DFT results

[r²SCAN] Pa8ZrS17 (space group C2/m): magnetic moment at the Zr site = 0.21 Bohr magnetons
[r²SCAN + spin-orbit coupling] tetragonal TaO(AsO₄) (space group No. 85), mobile electrons: S (300 K, doping 1e+18 cm⁻³) = -489 μV K⁻¹, S (300 K, doping 1e+19 cm⁻³) = -294 μV K⁻¹, S (300 K, doping 1e+20 cm⁻³) = -123 μV K⁻¹, S (300 K, doping 1e+21 cm⁻³) = -38 μV K⁻¹
[r²SCAN] tetragonal CdSiN₂ (space group No. 122), P = 5 GPa: lattice parameter a = 4.769 Å, c lattice constant = 8.072 Å, ρ_calc = 6.096 g/cc, average nearest-neighbor distance ⟨dNN⟩ = 1.866 Å, min. N–1NN distance = 1.735 Å, distance from nitrogen to the furthest atom in its first coordination sphere = 1.735 Å
[r²SCAN] monoclinic CuMnGaSe₃ (space group No. 8): magnetic moment per atom = 0.0 μB/atom
[r²SCAN] orthorhombic HoWB₄ (space group No. 55): shortest B–B distance = 1.76 Å, dNN(W–B) = 2.36 Å, dNN(Ho–B) = 2.66 Å
[r²SCAN] monoclinic AgMn₂Se₄ (space group No. 10): Ag 4d partial density of states at the Fermi level per eV per Ag atom = 0.066, Mn 3d partial density of states at the Fermi level per eV per Mn atom = 0.27, Se 4p partial density of states at the Fermi level per eV per Se atom = 0.36
[r²SCAN+rVV10] orthorhombic PdSe2 (space group Pbca): energy of exfoliation = 26.6 meV/Å², exfoliation energy without dispersion correction = 9.44 meV/Å²
[r²SCAN] orthorhombic YAl₈ (space group No. 62): mean Y Bader volume = 16.4 Å^3, mean Al Bader volume = 18.3 Å^3
[HSE06+BSE] cubic manganese hexafluorozirconate (space group No. 225), ε_biax = -0.5% in the (001) plane: binding energy of the lowest Q = 0 exciton = 1.837 eV, refractive index n at 589 nm with electron-hole interaction = 1.444
[r²SCAN+rVV10] hexagonal WMoSe₄ (space group No. 187): mean W Bader volume = 14.2 Å^3, mean Mo Bader volume = 13.8 Å^3, mean Se Bader volume = 24.0 Å^3
[r²SCAN] monoclinic Ni₃Ru₂Ir₄ (space group No. 12), 193Ir Mössbauer spectroscopy: average isomer shift relative to Ir metal = 0.83 mm/s
[r²SCAN] monoclinic ScGaN₂ (space group No. 10): mean atomic volume = 12 Å3/atom
[r²SCAN+U] CaNiSi2O6 (space group C2/c): antiferromagnetic ordering temperature = 13 K, mean-field ordering temperature = 21 K, Curie–Weiss temperature = 6.3 K, magnon bandwidth = 8.7 meV, maximum magnon velocity = 1.3 km/s, minimum magnon velocity v_min = 1.1 km/s
[r²SCAN] hexagonal Y₃Mg₃Au₂Ga (space group No. 189): mean atomic volume = 23 Å3/atom
[HSE] wollastonite-type calcium metagermanate, germanium interstitial (remark: further charges may be stable): (4+/2+) level relative to the valence band maximum = 1.53 eV, (4+/2+) level's depth below the conduction band minimum = 3.96 eV, (2+/0) level relative to the valence band maximum = 3.95 eV, (2+/0) level's depth below the conduction band minimum = 1.54 eV
[r²SCAN] tetragonal La₂RhPt₃Sn₄ (space group No. 115): N(EF) with SOC = 0.55 per eV per atom
[r²SCAN] NiCuAl (space group P63/mmc): ε′(633 nm) = -2.2, Im(ε) at 633 nm = 8.7
[r²SCAN] tetragonal ZrNi₂Ir (space group No. 123): Vzz at the Zr nucleus = 3.26 ×10²¹ V/m², asymmetry parameter of the electric field gradient at Zr = 0.00, Zr quadrupolar coupling constant CQ (absolute value) = 13.9 MHz, highest NQR transition frequency for Zr = 4.16 MHz, Vzz at the Ni nucleus = 1.34 ×10²¹ V/m²
[r²SCAN with HSE06 band edges] Ru2HfSi (space group Fm-3m), Si vacancy, in the growth that favours it most (remark: further charges may be stable): energy of defect formation with the Fermi level at the gap centre = 0.65 eV
[r²SCAN] orthorhombic KRhU₂S₄ (space group No. 63): mean atomic volume = 23 Å3/atom
[r²SCAN shifted to the HSE06 gap] monoclinic GdMoO₄Cl (space group No. 12): long-wavelength refractive index = 1.96, high-frequency dielectric constant ε∞ = 3.84, n(589 nm) = 2.01, static electronic birefringence = 0.118, birefringence (λ = 589 nm) = 0.130, Abbe value = 28
[r²SCAN+rVV10] cubic La₆CBi₂N (space group No. 225): mean atomic volume = 27 Å3/atom
[r²SCAN] hexagonal SrNi₃Ge₂ (space group No. 194): K0 = 100 GPa
[r²SCAN] monoclinic K₂Mo₂O₇ (potassium dimolybdate) (space group No. 12): Vzz at the K nucleus = 0.82 ×10²¹ V/m², asymmetry parameter of the electric field gradient at K = 0.93, K quadrupolar coupling constant CQ (absolute value) = 1.20 MHz, highest NQR transition frequency for K = 0.680 MHz, Vzz at the Mo nucleus = 3.95 ×10²¹ V/m², asymmetry parameter of the electric field gradient at Mo = 0.26
[HSE] wurtzite gallium nitride, germanium–germanium defect pair (Ge_Ga–Ge_Ga): total spin moment for q = +2 = 0 Bohr magnetons
[r²SCAN with HSE06 band edges] zinc silicate phase II, fluorine-for-oxygen substitution, Δμ at the growth limit of lowest defect ΔHf (remark: further charges may be stable): energy of defect formation with the Fermi level at the gap centre = -0.11 eV
[r²SCAN-L] hexagonal YbPdAs (space group No. 189), P = 6 GPa: density of states N(E) averaged over approximately EF ± 0.2 eV = 0.499 states/eV per atom
[r²SCAN] tetragonal K₄ThMo₄O₁₆ (space group No. 88): Vzz at the K nucleus = 2.29 ×10²¹ V/m², asymmetry parameter of the electric field gradient at K = 0.58, K quadrupolar coupling constant CQ (absolute value) = 3.34 MHz, highest NQR transition frequency for K = 1.76 MHz, Vzz at the Th nucleus = -26.4 ×10²¹ V/m², asymmetry parameter of the electric field gradient at Th = 0.00
[r²SCAN] hexagonal SnNbS₂ (space group No. 194): superconducting transition temperature for μ* = 0.10 = 1.8 K, superconducting transition temperature for μ* = 0.16 = 0.68 K
[HSE] monoclinic HfCl₂ (hafnium dichloride) (space group No. 11): theoretical smallest direct gap = 1.32 eV, bandgap calculated with spin–orbit coupling (SOC) = 1.32 eV, theoretical smallest direct gap including spin–orbit coupling (SOC) = 1.32 eV
[r²SCAN+D3(BJ)] trigonal KNaTiF₆ (space group No. 149), ε_biax = +1% in the (101̄0) plane: mean electronic dielectric constant ε∞ = 1.955, orientationally averaged refractive index in the long-wavelength limit = 1.398
[r²SCAN] V15Ru (space group Pm-3m), 99Ru Mössbauer spectrum: Ru isomer shift δ (vs. Ru metal) = 0.26 mm/s, electric quadrupole interaction parameter eQV_zz for ruthenium = 0.00 mm/s